[PET-OMAD-S (machine-learned potential)] Cs2 Ge1 Hg1 Se4 (I-4): shear modulus (Hill average) = 6.22 GPa, Young's modulus (Hill average) = 16.98 GPa, elastic constant C11 = 41.74 GPa, elastic constant C12 = 25.76 GPa, elastic constant C13 = 13.48 GPa, elastic constant C33 = 20.51 GPa
[PET-OMat-S (machine-learned potential)] intermetallic Hf4ZrIr5 (P4/mmm): shear modulus (Hill average) = 45.91 GPa, Young's modulus (Hill average) = 127.7 GPa, elastic constant C11 = 234.2 GPa, elastic constant C12 = 152.3 GPa, elastic constant C13 = 185.7 GPa, elastic constant C33 = 259.1 GPa
[DFT-PBEsol] Br1 N1 Sr1 Zn1 (R-3m): shear modulus (Hill average) = 13.66 GPa, Young's modulus (Hill average) = 38.42 GPa, elastic constant C11 = 94.92 GPa, elastic constant C12 = 74.04 GPa, elastic constant C13 = 38.19 GPa
[PET-OMat-S (machine-learned potential)] MnAgGa2Te4 (I-42m): shear modulus (Hill average) = 11.17 GPa, Young's modulus (Hill average) = 30.28 GPa, elastic constant C11 = 47.28 GPa, elastic constant C12 = 26.60 GPa, elastic constant C13 = 30.80 GPa, elastic constant C33 = 44.20 GPa